Computed values

Formula; Symmetry; Case; Method; Remark; Result
Pd3Pb2S2; R-3m; electrons; r2SCAN + SOC; The undoped crystal's own electrons and holes change the coefficient by 10 μV/K or more up to 10²⁰ per cm³ at 300 K, up to 10²¹ at 600 K and up to 10²¹ at 900 K, and the second set's often at heavier doping and lower temperature too. Those values hang on the overlap, and on giving electrons and holes the same relaxation time. r2SCAN can close a real gap; "Seebeck coefficient S at T = 600 K and doping concentration 1e+18 cm⁻³ -32 uV/K; Seebeck coefficient S at T = 600 K and doping concentration 1e+19 cm⁻³ -33 uV/K; Seebeck coefficient S at T = 600 K and doping concentration 1e+20 cm⁻³ -36 uV/K; Seebeck coefficient S at T = 600 K and doping concentration 1e+21 cm⁻³ -54 uV/K"
NaCl-type manganese mononitride; -; -; r²SCAN; -; "ε2 at 0.5 eV excluding the intraband (Drude) term 14; ε2 at 0.75 eV excluding the intraband (Drude) term 16; ε2 at 1 eV excluding the intraband (Drude) term 20; ε2 at 1.25 eV excluding the intraband (Drude) term 19; ε2 at 1.5 eV excluding the intraband (Drude) term 18; ε2 at 2 eV excluding the intraband (Drude) term 9.1"
intermetallic LaMg3Sn2; C2/m, No. 12; -; r²SCAN; -; "G 18.5 GPa; Young's modulus 49.4 GPa; Poisson's coefficient ν 0.34; calculated density 4.77 g/cm³; incompressibility K 49.6 GPa; elastic anisotropy (universal index) 1.9"
a-As-Te-Sb-P (30 at.% Te, 12 at.% Sb and 8 at.% P, balance As); -; -; r2SCAN+rVV10; a learned potential made the glass; "mass density (ρ) 5.292 g/cm³; Young's modulus 25.1 GPa; mean number of nearest neighbours 2.78; bond length (mean) 2.612 Å; ΔE_form 0.113 eV/atom"
Ca2BiAlO6 (calcium bismuth aluminum oxide); P21/c, No. 14; -; r²SCAN; -; "square root of the a-axis mean-square displacement of Al at 298 K 0.064 Å; root-mean-square displacement of aluminum atoms along b at 298 K 0.063 Å; square root of the c-axis mean-square displacement (MSD) of Al at 298 K 0.061 Å; square root of the a-axis mean-square displacement of O at 298 K 0.079 Å; root-mean-square displacement of oxygen atoms along b at 298 K 0.080 Å; square root of the c-axis mean-square displacement (MSD) of O at 298 K 0.080 Å"
chromium tetrafluoride (CrF4); C2/c, No. 15; T = 300 K; r2SCAN+U+rVV10; -; "frequency below which phonons contribute 50% of κL 64 cm⁻¹; frequency below which phonons contribute 90% of κL 435 cm⁻¹"
MgGaAlO4 (magnesium gallium aluminum oxide); P4122, No. 91; Li_Mg center; the study of a defect (r2SCAN, against HSE06's band edges, with one trapped carrier's self-interaction removed); -; defect formation energy for a midgap Fermi level, minimized over the allowed atomic chemical potentials 0.48 eV
cadmium oxide (CdO); Pmmn, No. 59; V_Cd (q = 0) center (site 2 of 2), 24-atom host supercell; HLE17; -; "net μ_spin per cell 2 μB; largest on-site spin moment 0.477 μB"
Gd2W2O9 (gadolinium tungsten oxide); P21/c, No. 14; -; r²SCAN; -; C46 2.1 GPa
Y2Ni3PdGe4 (yttrium nickel palladium germanide); P-4m2, No. 115; -; r²SCAN; -; "hyperbolic bandwidth 0.00 eV; mean imaginary part of the interband dielectric function from 800 to 2500 nm 28"
ScZr2Zn; P4mm; -; r²SCAN; -; "ħω_p 3.02 eV; square root of the mean-square Fermi velocity 2.85 ×10⁵ m/s; ρ0λ product 17.4 ×10⁻¹⁶ Ω m²; min. plasma freq. 1.85 eV; maximum Drude plasma frequency 3.46 eV; resistivity scaling figure of merit ρλ for the best axis 13.6 ×10⁻¹⁶ Ω m²"
Y2NiIr; Amm2; -; r²SCAN; -; "C11 129 GPa; C12 77.2 GPa; C13 92.4 GPa; C22 120 GPa; C23 74.1 GPa; C33 143 GPa"
In2Al3P5; I-4m2; -; TPSS; doubtful: it includes the strain energy of another functional's geometry; ΔHf -0.5 eV/atom
Y3ScSi2; Immm; -; r²SCAN; -; "magnetic moment on the scandium atom 0.22 μB; magnetic moment on the silicon atom -0.04 μB"
intermetallic FeNi9Sn2; P4/mmm, No. 123; -; r²SCAN; -; magnetic moment 0.5 μB/atom
SrAgAsO4; Cmcm, No. 63; -; r²SCAN; -; "DOS effective mass md* of the conduction band 0.39 m_0; conduction-band effective DOS at 300 K 6.1e+18 cm^-3; energy separation to the next conduction band 2.51 eV; hole effective mass mh* 1.7 m_0; hole DOS effective mass 3.8 m_0; effective valence band density of states (300 K) 1.9e+20 cm^-3"
Na2MnTiSe4 (sodium manganese titanium selenide); P2/m, No. 10; -; r²SCAN; -; "magnetic moment on the manganese atom 4.27 μB; magnetic moment on the titanium atom 0.40 μB"
sapphire (alumina); -; (Ge_Al–O_i) defect complex; r²SCAN; -; "ε(+2/+1) − Ev 0.34 eV; ε(+1/−1) − Ev 2.88 eV; ε(−1/−3) − Ev 5.26 eV"
Y3BiO3 (yttrium bismuth oxide); C2/m, No. 12; -; r2SCAN + SOC; The undoped crystal's own electrons and holes change the coefficient by 10 μV/K or more up to 10¹⁹ per cm³ at 600 K and up to 10¹⁹ at 900 K, and the second set's often at heavier doping and lower temperature too. Those values hang on the gap, and on giving electrons and holes the same relaxation time. r2SCAN usually makes a gap too narrow. HSE06 gives these bands a gap of 0.70 eV; "intrinsic conductivity per unit relaxation time (σ/τ) at T = 300 K 0.0014 ×10¹⁸ per Ω m s; intrinsic conductivity per unit relaxation time (σ/τ) at T = 600 K 0.30 ×10¹⁸ per Ω m s; intrinsic conductivity per unit relaxation time (σ/τ) at T = 900 K 2.1 ×10¹⁸ per Ω m s"
RbBeCl3 (rubidium beryllium chloride); Cmc21, No. 36; -; GGA-PBEsol; -; "frequency of the lowest Γ-point optical mode (negative values denote imaginary frequencies) 33.42 cm⁻¹; mean high-frequency relative permittivity 2.557; n∞ (orientational average) 1.599"
MoNiP2 (molybdenum nickel phosphide); P63/mmc, No. 194; (10-14) face, terminated by P over P and Mo2Ni2; r²SCAN; -; displacement of surface phosphorus atoms away from the middle of the slab -0.01 Å
SrZrN2 (strontium zirconium nitride); R-3m, No. 166; -; r²SCAN; -; "square root of the 1D mean-square displacement of N at 0 K 5.7 pm; square root of the 1D mean-square displacement of N at 300 K 7.5 pm; square root of the 1D mean-square displacement of Sr at 0 K 3.7 pm; square root of the 1D mean-square displacement of Sr at 300 K 7.1 pm; square root of the 1D mean-square displacement of Zr at 0 K 3.7 pm; square root of the 1D mean-square displacement of Zr at 300 K 7.6 pm"
ammonium hexachloroplatinate ((NH4)2PtCl6); Fm-3m, No. 225; -; HSE; -; calculated VBM–CBM gap 3.0 eV
Ge2As2Se5; P-3m1, No. 164; holes; HSE06 + SOC; -; "Seebeck coefficient S at T = 300 K and doping concentration 1e+18 cm⁻³ 510 uV/K; Seebeck coefficient S at T = 300 K and doping concentration 1e+19 cm⁻³ 313 uV/K; Seebeck coefficient S at T = 300 K and doping concentration 1e+20 cm⁻³ 128 uV/K; Seebeck coefficient S at T = 300 K and doping concentration 1e+21 cm⁻³ 56 uV/K"
Sr6HfO8; Fm-3m; (210) surface, ending in O over Sr4O2, from the bulk band edges; HSE; -; surface ionization energy 4.8 eV
intermetallic Ca3ZnIn; Cmcm, No. 63; -; r²SCAN; -; "shortest Ca–Zn bond length 3.20 Å; shortest Ca–In bond length 3.21 Å"
MoNF3; P-1, No. 2; -; r2SCAN+rVV10; -; "mean Bader atomic volume of molybdenum 9.6 Å^3; mean Bader atomic volume of nitrogen 16.1 Å^3; mean Bader atomic volume of fluorine 15.3 Å^3"
KLaTe2; R-3m; -; PET-MAD-S 1.6 (machine-learned potential); -; ΔHf -1.8 eV/atom
Ca2HgI4; R-3m; sheet, 1 layer; SCAN+rVV10; -; cleavage energy 0.1 J/m²
TaNi2B2 (tantalum nickel boride); I4/mmm, No. 139; -; r²SCAN; -; "electric field gradient Vzz at Ta -6.14 ×10²¹ V/m²; EFG asymmetry parameter η at the Ta site 0.01; magnitude of CQ(Ta) 470 MHz; Ta NQR frequency ν_NQR (highest line) 101 MHz; electric field gradient Vzz at Ni 1.57 ×10²¹ V/m²; EFG asymmetry parameter η at the Ni site 0.28"
GaAl3As4; P63mc; -; r2SCAN+rVV10; -; K0 77 GPa
CaLa2Se4 (calcium lanthanum selenide); Fd-3m, No. 227; -; r2SCAN+rVV10; -; calculated smallest direct gap 2.63 eV